{"compound": "NbNiAs", "space_group": "P-62m", "method": "PBEsol+DMFT", "Sommerfeld parameter γ [mJ/(mol K²)]": 4.815}